First-principles data

Ba2PbTiO6 in P4/mmm by DFT (PBE) → cell volume V (10 atoms) 147.9 Å³, volume per atom 14.79 Å³